MoCr5 (C2/m) by HSEsol => volume of the unit cell 139.7 Å³, number of formula units Z 2
As2 O5 (No. 62) by hybrid DFT (HSE06) => volume of the unit cell (28 atoms) 322.3 Å³
Gd1 Ni4 Sn1 (No. 65) by PET-OMat-S (machine-learned potential) => volume of the unit cell (Z = 2) 185.4 Å³
Ag1 Cu1 Rb2 S4 Zn2 (No. 12) by optB88-vdW => volume of the unit cell (20 atoms) 478.1 Å³
O4 Ti1 Zr1 (No. 13) by DFT (r2SCAN) => volume of the unit cell 154.4 Å³, number of atoms in the cell 12, volume per atom 12.86 Å³
Br1 Cl1 K2 (No. 123) by PET-MAD-S 1.6 (machine-learned potential) => volume of the unit cell 134.7 Å³, number of formula units Z 1, volume per atom 33.68 Å³
Mo1 Nb3 S3 Se2 Te3 (No. 6) by rev-vdW-DF2 => volume of the unit cell (12 atoms) 275.5 Å³
Cl (No. 14) by rVV10 => volume of the unit cell (4 atoms) 104.7 Å³, volume per atom 26.18 Å³